We ran DFT (r2SCAN) on Ca2LuReO6 (P21/c) and found that its formation energy is -2.91 eV/atom. When WRh3 (Pm-3m) is calculated with vdW-DF-cx, the formation energy is -0.23 eV/atom. When Hg2Mg3STe4 (R3m, No. 160) is calculated with vdW-DF-C09, the formation energy is -0.63 eV/atom. We ran DFT (r2SCAN) on NaNiNpS3 (Cmcm) and found that its formation energy is -1.41 eV/atom. We ran r2SCAN+rVV10 on C17H15BrOS (P2_1, No. 4) and found that its formation energy is -0.06 eV/atom. When V2Pd3Pt3 (Pmmm) is calculated with DFT (r2SCAN), the formation energy is -0.41 eV/atom. When Rh6ScGe4 (P-6m2, No. 187) is calculated with DFT (r2SCAN), the formation energy is -0.71 eV/atom. We ran r2SCAN+rVV10 on URaS3 (Pnma, No. 62) and found that its formation energy is -2.08 eV/atom. We ran WC on Hf2SrPb2O7 (I4/mmm, No. 139) and found that its formation energy is -2.74 eV/atom. When ThOs2Ge2 (I4/mmm) is calculated with DFT (r2SCAN), the formation energy is -0.49 eV/atom. When Sm2C2Te (C2/m) is calculated with hybrid DFT (HSE06), the formation energy is -0.87 eV/atom. When Ga2AlInTeSe3 (Cm, No. 8) is calculated with r2SCAN+D3(BJ), the formation energy is -0.61 eV/atom.